Computed values

- Pd4Au3Zn (I4/mmm): r2SCAN magnetic moment per formula unit 0.00 μB
- InVF3 (R-3, no. 148): r2SCAN+U magnetic moment per formula unit 0.00 μB
- KLa2AgS4 (R3m, no. 160): r2SCAN magnetic moment per formula unit 0.00 μB
- RbLuHf2O6 (P-3m1, no. 164): HSE06 magnetic moment per formula unit 0.00 μB
- PuSbCl6 (R-3): r2SCAN+rVV10 magnetic moment per formula unit 5.00 μB
- LiPtAuZn (I4/mmm, no. 139): r2SCAN+rVV10 magnetic moment per formula unit 0.00 μB
- HfFeCu4 (F-43m, no. 216): HISS (remark: another spin order may be lower) magnetic moment per formula unit 1.40 μB
- GdInF6 (Fm-3m, no. 225): r2SCAN magnetic moment per formula unit 7.00 μB
- TlTeF5 (Pnma): r2SCAN+rVV10 magnetic moment per formula unit 0.00 μB
- Pd3US4 (Pm-3n, no. 223): r2SCAN+rVV10 magnetic moment per formula unit 2.5 μB
- Tc2O2F3 (C2/c, no. 15): r2SCAN magnetic moment per formula unit 0.00 μB
- Fe6Al2C (P4/mmm, no. 123): r2SCAN magnetic moment per formula unit 5.57 μB
- Sn4S5 (P213): r2SCAN+rVV10 magnetic moment per formula unit 0.00 μB
- Ac2CoMnO6 (P4/mmm): r2SCAN+U magnetic moment per formula unit 6.0 μB
- Al2MnWO8 (Cmmm, no. 65): r2SCAN+rVV10 (remark: other calculations of this phase find no net moment) magnetic moment per formula unit 3.0 μB
- Li5SbS4 (P2_1/m, no. 11): r2SCAN magnetic moment per formula unit 0.00 μB